crystal	space group	case	theory	remark	result
SrInPuBr₆	P3̄1c	-	r2SCAN+U	-	atomic volume 39.5 A^3/atom
NbV2Al4	I4/mmm	-	DFT-r2SCAN	-	mean Nb Bader volume 18.8 Å³; mean V Bader volume 13.2 Å³; mean Al Bader volume 15.5 Å³
YZnNiSn₂	I4̄m2	keeping the YZnNiGe₂ lattice	SevenNet-0 (machine-learned potential)	-	lowest Γ-point phonon frequency excluding acoustic modes (imaginary reported as negative) -81.27 cm-1
C₂₁H₁₆ClNO	P1̄	-	r2SCAN+rVV10	-	theoretical smallest direct band-gap energy E_g,dir 2.57 eV
BaNiTiO4	P1	-	r2SCAN+U	-	magnetic moment 0.00 μB per atom
PtSnSe₄	P2/m	-	HSE06 + spin-orbit coupling	-	equilibrium electron-hole pair density of the undoped crystal at 600 K 2.7e+16 cm^-3; equilibrium electron-hole pair density of the undoped crystal at 900 K 8.5e+17 cm^-3
C₁₆H₁₀CdCl₂N₁₀S₂	P1̄	-	r2SCAN + spin-orbit coupling	-	SOC-corrected r2SCAN band gap 2.87 eV
MgPdO₃	R3c	temperature: 300 K	DFT-r2SCAN	-	lattice thermal conductivity 37 W/m-K; lattice thermal conductivity κ_l in the absence of isotopic disorder 39 W/m-K; lattice thermal conductivity of a polycrystal with 100 nm grains 17 W/m-K; thermal diffusivity α (lattice only) 13 mm²/s; volumetric specific heat at constant volume 2.90 MJ/(m³ K); specific-heat-weighted anharmonic phonon linewidth in percent of frequency 0.55
KMoBr₆	C2/c	-	r2SCAN+U+rVV10	-	Mo 4d contribution to N(E_F) in states per eV per Mo atom 0.11; Br 4p contribution to N(E_F) in states per eV per Br atom 0.096
ordered BaZn₂In₁.₅Al₀.₅	P4̄m2	-	DFT-r2SCAN	-	L* value 79; a* value 2; CIELAB b* -1; C* 2
Hf₂V₃Ru	R3̄m	-	DFT-r2SCAN	-	absolute value of eQV_zz/h at the vanadium nucleus 0.721 MHz; V NQR frequency ν_NQR (highest line) 0.143 MHz; main component V_zz of the EFG tensor at Ru 6.41 ×10²¹ V/m²; (V_xx − V_yy)/V_zz at the Ru site 0.00; absolute value of eQV_zz/h at the ruthenium nucleus 71.3 MHz; Ru NQR frequency ν_NQR (highest line) 21.4 MHz
Na4Sc3NpSe8	R-3m	-	DFT-r2SCAN	-	effective mass of electrons 0.83 mₑ
UMn₂Si₂	I4/mmm	-	DFT-r2SCAN	-	main component V_zz of the EFG tensor at Mn -1.11 ×10²¹ V/m²; (V_xx − V_yy)/V_zz at the Mn site 0.24; absolute value of eQV_zz/h at the manganese nucleus 8.84 MHz; Mn NQR frequency ν_NQR (highest line) 2.62 MHz; main component V_zz of the EFG tensor at Si 1.85 ×10²¹ V/m²; (V_xx − V_yy)/V_zz at the Si site 0.00
Zr₃Au	P4/mmm	-	MS-B86bl	-	density of states within about 0.2 eV of the Fermi energy 0.766 states/eV per atom
Ti₆ZnC₄	Cmcm	-	DFT-r2SCAN	-	absorptive part ε_2 of the interband dielectric function averaged from 800 to 2500 nm 28
Ca2Ni7GaP3	I-4m2	-	DFT-r2SCAN	-	elastic stiffness C11 240 GPa; elastic stiffness C12 55.2 GPa; elastic stiffness C13 117 GPa; elastic stiffness C33 217 GPa; elastic stiffness C44 77.6 GPa; elastic stiffness C66 30.6 GPa
ScFe₄Sb₁₂	Im3̄	-	DFT-r2SCAN	-	main component V_zz of the EFG tensor at Sc 0.00 ×10²¹ V/m²; main component V_zz of the EFG tensor at Fe 6.15 ×10²¹ V/m²; (V_xx − V_yy)/V_zz at the Fe site 0.00; main component V_zz of the EFG tensor at Sb -18.4 ×10²¹ V/m²; (V_xx − V_yy)/V_zz at the Sb site 0.51; absolute value of eQV_zz/h at the antimony nucleus 241 MHz
ScPtZn	Cmcm	inner-shell 2p3/2 electrons of Sc atoms	DFT-HSE06	-	binding energy relative to the Fermi level 398.61 eV
(101̄2)-oriented Th₅Pb₃ surface	P6₃/mcm	-	DFT-r2SCAN	-	E_surf 1.09 J m-2
TiSiC₂	Pmc2₁	-	DFT (LDA)	-	theoretical bandgap 0.44 eV
Ag6ZnIn	R-3	-	DFT-r2SCAN	-	mean Ag Bader volume 18.6 Å³; mean Zn Bader volume 14.9 Å³; mean In Bader volume 18.3 Å³
potassium sulfite (K₂SO₃)	P3̄m1	Cl_{O}, 1 of 18 replaced	DFT-HSE06	doubtful: it includes the strain energy of another functional's geometry	substitution energy 2.04 eV
ScCu2	I4/mmm	-	r2SCAN0	-	lattice parameter along the a axis 3.278 Å; c-axis length 8.351 Å
beta-SnF2	P212121	-	DFT-r2SCAN	-	NN Sn–F separation 2.08 Å